{"formula": "AuBiEu", "sg": "P63mc", "xc": "r²SCAN", "net magnetic moment [μB/atom]": 2.33}
{"formula": "B4MnNO6", "sg": "I-4m2", "xc": "r²SCAN", "net magnetic moment [μB/atom]": 0.33}